Task: estimate the r2SCAN+rVV10 result for K3LiPa3Se8 (R-3m).
Answer: magnetic moment on the protactinium atom 0.95 μB

Q: What does r²SCAN give for tetragonal KBaNpO4 (#107)?
A: The magnetic moment on the neptunium atom is 1.72 μB.

Q: What does r2SCAN+rVV10 give for HgPuCl6 (C2/m)?
A: The magnetic moment on the plutonium atom is 3.86 μB.

Task: estimate the r²SCAN result for Ta2Fe21B6 (Fm-3m).
Answer: magnetic moment on the tantalum atom -0.61 μB and magnetic moment on the boron atom -0.20 μB

Task: estimate the r2SCAN+U result for ZrMoO4 (I41/amd).
Answer: magnetic moment on the molybdenum atom 1.31 μB

Task: estimate the r²SCAN result for tetragonal ScFe2Si2 (#139).
Answer: magnetic moment on the scandium atom 0.04 μB, magnetic moment on the iron atom 2.50 μB and magnetic moment on the silicon atom -0.05 μB

Task: estimate the r2SCAN+U result for rhombohedral ZnWF6 (#148).
Answer: magnetic moment on the tungsten atom 0.96 μB

Task: estimate the r2SCAN+U+rVV10 result for tetragonal RbLiFeBr4 (#82).
Answer: magnetic moment on the iron atom 3.59 μB

Q: What does r²SCAN give for tetragonal Rb2NaHgF6 (#87)?
A: The magnetic moment on the mercury atom is 0.34 μB.

Q: What does r²SCAN give for CsEu(SeO4)2 (R-3)?
A: The magnetic moment on the europium atom is 5.96 μB.

Task: estimate the r²SCAN result for rhombohedral Li7PtO6 (#146).
Answer: magnetic moment on the platinum atom 0.31 μB

Q: What does r²SCAN give for cubic TiNbCo4 (#216)?
A: The magnetic moment on the titanium atom is -0.20 μB and the magnetic moment on the cobalt atom is 1.51 μB.

Task: estimate the r²SCAN result for monoclinic Sr2CdPtO6 (#14).
Answer: magnetic moment on the platinum atom 0.60 μB

Q: What does r2SCAN+rVV10 give for monoclinic Cs3LiU2Se6 (#12)?
A: The magnetic moment on the uranium atom is 2.05 μB.

Q: What does r²SCAN give for YFe5Al7 (Imm2)?
A: The magnetic moment on the yttrium atom is -0.11 μB.

Q: What does r²SCAN give for CuZn11Mo12O48 (P1)?
A: The magnetic moment on the copper atom is 0.69 μB.